Calculated properties

tetragonal intermetallic HfCd (No. 129); DFT (r2SCAN); number of electrons outside the atoms per formula unit 0.07
MgZrTa (Cmme); DFT (r2SCAN); number of electrons outside the atoms per formula unit 0.02
rhombohedral intermetallic Mg6Cu7 (No. 166); DFT (r2SCAN); number of electrons outside the atoms per formula unit 0.43
orthorhombic La4O3Br4 (No. 25); DFT (r2SCAN); number of electrons outside the atoms per formula unit 0.20